{"compound": "BaMgMnS3 (barium magnesium manganese sulfide)", "space_group": "Cmcm, no. 63", "system": "calculated at 300 K", "method": "r²SCAN", "50% quantile of the κ_L-weighted phonon frequency distribution [cm⁻¹]": 53, "90% quantile of the κ_L-weighted phonon frequency distribution [cm⁻¹]": 175}
{"compound": "BaSn2S5", "space_group": "Pccn", "system": "at 600 K", "method": "r²SCAN+rVV10", "50% quantile of the κ_L-weighted phonon frequency distribution [cm⁻¹]": 35, "90% quantile of the κ_L-weighted phonon frequency distribution [cm⁻¹]": 135}
{"compound": "Li2WO4(IV)", "system": "calculated at 300 K", "method": "r²SCAN", "50% quantile of the κ_L-weighted phonon frequency distribution [cm⁻¹]": 51, "90% quantile of the κ_L-weighted phonon frequency distribution [cm⁻¹]": 246}
{"compound": "CdZnS2 (cadmium zinc sulfide)", "space_group": "P-4m2, no. 115", "system": "calculated at 300 K", "method": "r²SCAN", "50% quantile of the κ_L-weighted phonon frequency distribution [cm⁻¹]": 43, "90% quantile of the κ_L-weighted phonon frequency distribution [cm⁻¹]": 83}
{"compound": "Zn5Te4S", "space_group": "Imm2, no. 44", "system": "calculated at 300 K", "method": "r²SCAN+rVV10", "50% quantile of the κ_L-weighted phonon frequency distribution [cm⁻¹]": 33, "90% quantile of the κ_L-weighted phonon frequency distribution [cm⁻¹]": 66}
{"compound": "BaSr2TiO5 (barium strontium titanium oxide)", "space_group": "Immm, no. 71", "system": "calculated at 300 K", "method": "r²SCAN", "50% quantile of the κ_L-weighted phonon frequency distribution [cm⁻¹]": 80, "90% quantile of the κ_L-weighted phonon frequency distribution [cm⁻¹]": 320}
{"compound": "Ba2OI2", "space_group": "Ibam, no. 72", "system": "calculated at 600 K", "method": "r²SCAN+rVV10", "50% quantile of the κ_L-weighted phonon frequency distribution [cm⁻¹]": 32, "90% quantile of the κ_L-weighted phonon frequency distribution [cm⁻¹]": 244}
{"compound": "La3NiInS7 (lanthanum nickel indium sulfide)", "space_group": "P63, no. 173", "system": "calculated at 600 K", "method": "r²SCAN", "50% quantile of the κ_L-weighted phonon frequency distribution [cm⁻¹]": 31, "90% quantile of the κ_L-weighted phonon frequency distribution [cm⁻¹]": 78}
{"compound": "alpha-TeO2", "space_group": "P41212, no. 92", "system": "calculated at 600 K", "method": "r²SCAN", "50% quantile of the κ_L-weighted phonon frequency distribution [cm⁻¹]": 51, "90% quantile of the κ_L-weighted phonon frequency distribution [cm⁻¹]": 294}
{"compound": "SrPt(BO3)2", "space_group": "R-3, no. 148", "system": "calculated at 300 K", "method": "r²SCAN", "50% quantile of the κ_L-weighted phonon frequency distribution [cm⁻¹]": 68, "90% quantile of the κ_L-weighted phonon frequency distribution [cm⁻¹]": 149}
{"compound": "BaSrGa4O8 (barium strontium gallium oxide)", "space_group": "Imm2, no. 44", "system": "calculated at 300 K", "method": "r²SCAN", "50% quantile of the κ_L-weighted phonon frequency distribution [cm⁻¹]": 44, "90% quantile of the κ_L-weighted phonon frequency distribution [cm⁻¹]": 220}
{"compound": "LuY15O24 (lutetium yttrium oxide)", "space_group": "C2, no. 5", "system": "calculated at 600 K", "method": "r²SCAN", "50% quantile of the κ_L-weighted phonon frequency distribution [cm⁻¹]": 59, "90% quantile of the κ_L-weighted phonon frequency distribution [cm⁻¹]": 127}
{"compound": "orthorhombic CuGeO3", "space_group": "Pmma", "system": "at 600 K", "method": "r²SCAN+rVV10", "50% quantile of the κ_L-weighted phonon frequency distribution [cm⁻¹]": 105, "90% quantile of the κ_L-weighted phonon frequency distribution [cm⁻¹]": 267}
{"compound": "MnCr2Se6", "space_group": "C2/m", "system": "at 600 K", "method": "r²SCAN+rVV10", "50% quantile of the κ_L-weighted phonon frequency distribution [cm⁻¹]": 50, "90% quantile of the κ_L-weighted phonon frequency distribution [cm⁻¹]": 94}
{"compound": "SrP2O6", "space_group": "P21/c, no. 14", "system": "calculated at 600 K", "method": "r²SCAN", "50% quantile of the κ_L-weighted phonon frequency distribution [cm⁻¹]": 80, "90% quantile of the κ_L-weighted phonon frequency distribution [cm⁻¹]": 732}
{"compound": "SnGeO4", "space_group": "Cmmm, no. 65", "system": "calculated at 300 K", "method": "r²SCAN", "50% quantile of the κ_L-weighted phonon frequency distribution [cm⁻¹]": 110, "90% quantile of the κ_L-weighted phonon frequency distribution [cm⁻¹]": 249}
{"compound": "double perovskite Sr2CoNbO6", "space_group": "Fm-3m, no. 225", "system": "calculated at 300 K", "method": "r²SCAN+U", "50% quantile of the κ_L-weighted phonon frequency distribution [cm⁻¹]": 136, "90% quantile of the κ_L-weighted phonon frequency distribution [cm⁻¹]": 355}
{"compound": "ZnBeTe2 (zinc beryllium telluride)", "space_group": "Cm, no. 8", "system": "calculated at 300 K", "method": "r²SCAN+rVV10", "50% quantile of the κ_L-weighted phonon frequency distribution [cm⁻¹]": 39, "90% quantile of the κ_L-weighted phonon frequency distribution [cm⁻¹]": 94}
{"compound": "kagome-staircase Ni3V2O8", "system": "calculated at 600 K", "method": "r²SCAN+U", "50% quantile of the κ_L-weighted phonon frequency distribution [cm⁻¹]": 76, "90% quantile of the κ_L-weighted phonon frequency distribution [cm⁻¹]": 157}
{"compound": "Cd2SiO4", "space_group": "Fddd, no. 70", "system": "calculated at 300 K", "method": "r²SCAN", "50% quantile of the κ_L-weighted phonon frequency distribution [cm⁻¹]": 50, "90% quantile of the κ_L-weighted phonon frequency distribution [cm⁻¹]": 164}
{"compound": "CrP2Se6", "space_group": "R3, no. 146", "system": "calculated at 600 K", "method": "r²SCAN+rVV10", "50% quantile of the κ_L-weighted phonon frequency distribution [cm⁻¹]": 35, "90% quantile of the κ_L-weighted phonon frequency distribution [cm⁻¹]": 92}
{"compound": "Ba2AlSbSe5", "space_group": "Cmc21, no. 36", "system": "calculated at 300 K", "method": "r²SCAN+rVV10", "50% quantile of the κ_L-weighted phonon frequency distribution [cm⁻¹]": 37, "90% quantile of the κ_L-weighted phonon frequency distribution [cm⁻¹]": 157}
{"compound": "YRhTeO6", "space_group": "P-31c, no. 163", "system": "calculated at 300 K", "method": "r²SCAN", "50% quantile of the κ_L-weighted phonon frequency distribution [cm⁻¹]": 74, "90% quantile of the κ_L-weighted phonon frequency distribution [cm⁻¹]": 177}
{"compound": "Fe2Al3Si3", "space_group": "P21/c", "system": "at 600 K", "method": "r²SCAN", "50% quantile of the κ_L-weighted phonon frequency distribution [cm⁻¹]": 54, "90% quantile of the κ_L-weighted phonon frequency distribution [cm⁻¹]": 206}
{"compound": "SrScIrO6 (strontium scandium iridium oxide)", "space_group": "P312, no. 149", "system": "calculated at 600 K", "method": "r²SCAN", "50% quantile of the κ_L-weighted phonon frequency distribution [cm⁻¹]": 53, "90% quantile of the κ_L-weighted phonon frequency distribution [cm⁻¹]": 239}
{"compound": "conichalcite CaCu(AsO4)(OH)", "system": "calculated at 600 K", "method": "r²SCAN", "50% quantile of the κ_L-weighted phonon frequency distribution [cm⁻¹]": 61, "90% quantile of the κ_L-weighted phonon frequency distribution [cm⁻¹]": 140}
{"compound": "HoP5 (holmium phosphide)", "space_group": "P21/m, no. 11", "system": "calculated at 300 K", "method": "r²SCAN", "50% quantile of the κ_L-weighted phonon frequency distribution [cm⁻¹]": 51, "90% quantile of the κ_L-weighted phonon frequency distribution [cm⁻¹]": 135}
{"compound": "Ba3Cr2MoO9 (barium chromium molybdenum oxide)", "space_group": "P63/mmc, no. 194", "system": "calculated at 600 K", "method": "r²SCAN+U", "50% quantile of the κ_L-weighted phonon frequency distribution [cm⁻¹]": 61, "90% quantile of the κ_L-weighted phonon frequency distribution [cm⁻¹]": 242}
{"compound": "FePdSbO6", "space_group": "P-31c, no. 163", "system": "calculated at 600 K", "method": "r²SCAN+U", "50% quantile of the κ_L-weighted phonon frequency distribution [cm⁻¹]": 88, "90% quantile of the κ_L-weighted phonon frequency distribution [cm⁻¹]": 252}
{"compound": "Cr2TiO5", "space_group": "Cmcm", "system": "at 300 K", "method": "r²SCAN+U", "50% quantile of the κ_L-weighted phonon frequency distribution [cm⁻¹]": 85, "90% quantile of the κ_L-weighted phonon frequency distribution [cm⁻¹]": 251}
{"compound": "LiNdP4O12", "space_group": "C2/c, no. 15", "system": "calculated at 300 K", "method": "r²SCAN", "50% quantile of the κ_L-weighted phonon frequency distribution [cm⁻¹]": 52, "90% quantile of the κ_L-weighted phonon frequency distribution [cm⁻¹]": 148}
{"compound": "Zn3ScGaO6", "space_group": "R3m", "system": "at 300 K", "method": "r²SCAN", "50% quantile of the κ_L-weighted phonon frequency distribution [cm⁻¹]": 74, "90% quantile of the κ_L-weighted phonon frequency distribution [cm⁻¹]": 198}